{"formula": "Tl₂NiSnO₆", "sg": "C2, no. 5", "xc": "r²SCAN+U", "magnitude of the spin contribution to the nickel magnetic moment in the presence of SOC [μB]": 1.70}
{"formula": "Eu₁₁Cd₆Sb₁₂", "sg": "C2/m, no. 12", "xc": "r²SCAN+rVV10", "magnitude of the spin contribution to the europium magnetic moment in the presence of SOC [μB]": 6.84, "net μ_spin (SOC) [μB per formula unit]": 76.61}
{"formula": "IrClF₄", "sg": "P2₁, no. 4", "xc": "r²SCAN+rVV10", "magnitude of the spin contribution to the iridium magnetic moment in the presence of SOC [μB]": 0.72}
{"formula": "NaAg2HfF8", "sg": "P2/m", "xc": "r²SCAN+rVV10", "magnitude of the spin contribution to the silver magnetic moment in the presence of SOC [μB]": 0.30}
{"formula": "Fe₂Ta₂O₇", "sg": "C2/m, no. 12", "xc": "r²SCAN+U", "magnitude of the spin contribution to the iron magnetic moment in the presence of SOC [μB]": 3.46}
{"formula": "CsCl-type HfCo", "xc": "DFT-r2SCAN", "magnitude of the spin contribution to the hafnium magnetic moment in the presence of SOC [μB]": 0.18, "magnitude of the spin contribution to the cobalt magnetic moment in the presence of SOC [μB]": 1.44, "net μ_spin (SOC) [μB per formula unit]": 0.98}
{"formula": "RaAgF₆", "sg": "R-3m, no. 166", "xc": "DFT-r2SCAN", "magnitude of the spin contribution to the silver magnetic moment in the presence of SOC [μB]": 0.46, "net μ_spin (SOC) [μB per formula unit]": 1.00}
{"formula": "Tl₂MoCl₂F₄", "sg": "C2/m, no. 12", "xc": "r²SCAN+U", "magnitude of the spin contribution to the molybdenum magnetic moment in the presence of SOC [μB]": 1.06}